* triclinic C7H7N2O8Pr (space group P-1, #2): r2SCAN+rVV10 modulus of elasticity in shear 13.1 GPa, Young's modulus of elasticity 34.3 GPa, Poisson's ratio (μ) 0.31, crystallographic density Dx 2.55 g/cm³, bulk modulus B 25.7 GPa, AU 3.0
* SrAl2Sb2O7 (space group R32), at 300 K: r²SCAN third-order anharmonic force in classically sampled thermal configurations as a percent of the harmonic force 16, percentage of the inverse lifetime of heat-carrying phonons due to four-phonon collisions 10, percentage of lattice thermal conductivity from wave-like tunnelling 4
* tetragonal Ca4NPd2 (space group I4/mmm, #139), (100) slab, 11.7 Å thin film: r²SCAN (remark: doubtful: the k-mesh, or the interpolation on it, may be too coarse) density of electronic states g(E) within roughly 0.2 eV on either side of the Fermi level 0.417 states/eV per atom
* monoclinic TaTe6Ti2 (space group C2/m, #12): r2SCAN+rVV10 EFG tensor eigenvalue Vzz for Ti -3.27 ×10²¹ V/m², EFG asymmetry parameter η at the Ti site 0.11, Ti quadrupolar coupling constant CQ (absolute value) 19.5 MHz, Ti NQR frequency ν_NQR (highest line) 4.18 MHz, EFG tensor eigenvalue Vzz for Ta -17.7 ×10²¹ V/m², EFG asymmetry parameter η at the Ta site 0.30
* Cu alloyed with Mn (T = 800 K): r²SCAN grain-boundary segregation free energy ΔG_seg -0.239 eV, strongest segregation energy -0.346 eV, solute misfit volume 3.48 Å^3
* tetragonal Al2CdO4 (space group P-42m, #111): r²SCAN electron band mass 0.37 m0
* Al7P2As3Sb2 (space group R3m), -3% biaxial strain in the (10-10) plane: PBE0-1/3 computed minimum direct band gap 2.196 eV
* orthorhombic MnO6PdPt2 (space group Cccm, #66): r2SCAN+U (remark: without scattering by electrons or spins; metallic, and in good metals electrons carry most of the heat; the lattice part leaves out scattering by electrons, so may be too high) BTE-calculated LTC along the a axis at room temperature using r2SCAN+U 15.16 W m⁻¹ K⁻¹, lattice thermal conductivity along the b axis at room temperature (BTE, r2SCAN+U) 22.35 W m⁻¹ K⁻¹, c-axis lattice thermal conductivity at room temperature from the Boltzmann transport equation with r2SCAN+U 25.87 W m⁻¹ K⁻¹, phonon thermal conductivity κph in the direction where it is highest, from the Boltzmann equation with r2SCAN+U at room temperature 25.87 W m⁻¹ K⁻¹, average lattice thermal conductivity of the isotopically pure crystal at room temperature (BTE, r2SCAN+U) 21.46 W m⁻¹ K⁻¹
* monoclinic Ra2S4V (space group P2_1/m, #11): r2SCAN+rVV10 total magnetic moment per atom 0.00 Bohr magnetons per atom
* triclinic Li3VO4·8H2O (space group P1, #1), conduction-band electrons: HSE06 + SOC (remark: The electrons are so heavy that they may hop rather than move in bands, which the calculation assumes) thermoelectric power at 600 K and a carrier density of 1e+18 cm⁻³ -824 μV/K, thermoelectric power at 600 K and a carrier density of 1e+19 cm⁻³ -626 μV/K, thermoelectric power at 600 K and a carrier density of 1e+20 cm⁻³ -427 μV/K, thermoelectric power at 600 K and a carrier density of 1e+21 cm⁻³ -224 μV/K
* cubic Fe7Pt (space group Im-3m, #229): r²SCAN magnetisation μ0M 2.33 T, spin polarisation at the Fermi level -24 %
* monoclinic BFe3Ga (space group C2/m, #12): r²SCAN shortest B–B distance 1.87 Å, closest Fe–B contact distance 2.10 Å, closest Fe–Ga contact distance 2.43 Å
* triclinic Mg4N4Ti (space group P-1, #2), Mg antisite on the Ti site, in the growth environment that most promotes this defect: r2SCAN with HSE06 band edges (remark: further charges may be stable) midgap formation energy 2.73 eV
* tetragonal AgGa5S4Se4 (space group P-42m, #111): r2SCAN + SOC (remark: The undoped crystal's own electrons and holes change the coefficient by 10 μV/K or more up to 10¹⁸ per cm³ at 900 K, and the second set's often at heavier doping and lower temperature too. Those values hang on the gap, and on giving electrons and holes the same relaxation time. r2SCAN usually makes a gap too narrow. HSE06 gives these bands a gap of 1.49 eV) undoped conductivity σ along lattice vector a divided by scattering time τ at 600 K 0.00095 ×10¹⁸ per Ω m s, undoped conductivity σ along lattice vector a divided by scattering time τ at 900 K 0.033 ×10¹⁸ per Ω m s, conductivity-to-relaxation-time ratio (undoped, c direction, 600 K) 0.00062 ×10¹⁸ per Ω m s, conductivity-to-relaxation-time ratio (undoped, c direction, 900 K) 0.021 ×10¹⁸ per Ω m s
* CsH (space group Cmcm): r2SCAN+rVV10 electron band mass 0.45 m0
* cubic BaSnO3(110) covered by SiO2(100) (P4_12_12): r2SCAN+rVV10 with HSE06 band edges valence-band edge of the film above that of the substrate -1.29 eV, conduction-band edge of the film above that of the substrate 3.68 eV